Simulation summary

1. K3 P2 Rb1 Zn1 (R3m, #160): r²SCAN harmonic mean of the directional hole effective masses 2.276 m_e
2. cubic FeNi3(110)/cubic BeSe(110): r2SCAN+rVV10 with HSE06 band edges (remark: this method failed a lab check: a barrier's change between two metals on one substrate) Φ_Bn 1.81 eV, Φ_Bp 1.53 eV
3. AuBr (gold monobromide) (P4_2/ncm, #138): r2SCAN and r2SCAN+rVV10 static dielectric constant ε_0 7
4. B1 Ca1 Ru2 Zn2 (P4/mmm, #123), gold-for-ruthenium substitution, 1 of 8 replaced: r²SCAN DOS near E_F (about ±0.4 eV) 0.469 states/eV per atom